Computed values

With r2SCAN, we obtain for Ag2BiO4 (space group C2/c) a unit cell volume of 372.4 Å³, a number of atoms in the cell of 28 and a volume per atom of 13.30 Å³. With r2SCAN, we obtain for Hg₄Cd₃₀Te (mercury cadmium telluride) (space group P3) a unit cell volume (35 atoms) of 819.4 Å³. With BEEF-vdW, we obtain for the Hf-Zn-Al compound Hf₅Zn₂Al (space group I4/mmm) a cell volume of 310.0 Å³ and a number of formula units Z of 2. With r2SCAN, we obtain for Be₂PtSe₃ (beryllium platinum selenide) (space group Cc) a volume of the unit cell of 445.9 Å³ and a number of atoms in the cell of 24. With PET-OMAD-S (machine-learned potential), we obtain for CaPt₂GeSi (space group P4/nmm) a unit cell volume of 177.8 Å³ and a number of formula units Z of 2. With r2SCAN, we obtain for MgCo2B2 (space group I4/mmm) a conventional cell volume of 96.30 Å³, a number of atoms in the cell of 10 and a volume per atom of 9.630 Å³. Calculations on LaPdP (lanthanum palladium phosphide) (space group P6₃/mmc) with r2SCAN yield a conventional cell volume (6 atoms) of 126.8 Å³. With r2SCAN, we obtain for Sr₆BiAl(BO₃)₆ (space group R3̄) a cell volume (hexagonal axes) of 1186 Å³, a number of formula units Z of 3 and a volume per atom of 12.35 Å³.